Calculated properties

Q: What does DFT-HSE06 give for a N-site vacancy (V_{N}) in Ti3O3N2 [Cmcm, orthorhombic]?
A: The ε(+3/+1) − E_v is 2.11 eV and the E_c − ε(+3/+1) is 0.63 eV.

Task: estimate the DFT-HSE06 result for a neutral Ir-site vacancy (V_{Ir}) in ordered Hf0.5Ti0.5IrCoZn [P-4m2, tetragonal] (periodic cell with 32 atoms).
Answer: electronic DOS in a window of about ±0.4 eV centered on the Fermi energy 0.225 states/eV per atom

Q: What does r2SCAN+rVV10 give for the (010) surface of Ag2S [Cmcm]?
A: The specific surface energy is 0.50 J/m2.

Task: estimate the DFT-r2SCAN result for a (10-10)-oriented Ni3Ti3Ge2Si surface [P-62m, hexagonal] (t_film = 10.7 Å).
Answer: E_vac − E_F 3.71 eV